Simulation summary

trigonal MgMnSbO6 (P-31c) was studied in r²SCAN+U, where its 1D u_rms(Mg) at 298 K equals 0.085 Å, its 1D u_rms(Mn) at 298 K equals 0.069 Å, its 1D u_rms(Sb) at 298 K equals 0.070 Å and its 1D u_rms(O) at 298 K equals 0.083 Å.

tetragonal Ag2MgSnS4 (I-4) was studied in r²SCAN, where its 1D u_rms(Ag) at 298 K equals 0.185 Å, its 1D u_rms(Mg) at 298 K equals 0.130 Å, its 1D u_rms(Sn) at 298 K equals 0.112 Å and its 1D u_rms(S) at 298 K equals 0.129 Å.